CdC2O4 (P21/c) / r2SCAN / ε_inf: 2.96 / frequency of the lowest-lying optic mode at the zone centre: 82 cm⁻¹ / frequency of the highest optical mode at the Γ point (LO–TO splitting included): 1741 cm⁻¹
tetragonal Ag₂As₂Ba (#139) / r2SCAN / solar absorptance of a flat surface: 58 % / plasmonic figure of merit −ε′/ε″ at 633 nm: 0.00 / R(633 nm): 46 % / visible light transmission (VLT) at 10 nm film thickness: 39 % / difference in reflectivity between polarization directions at a wavelength of 633 nm: 25 points / principal plasma energy ratio ħω_p,mid/ħω_p,max: 0.78